Computed values

Pd5Sn2 (space group Ibam, no. 72) was studied in r²SCAN, where its colour parameter L* equals 80, its a* equals 0.00, its b* equals 5 and its chroma in the CIE L*a*b* colour space equals 5.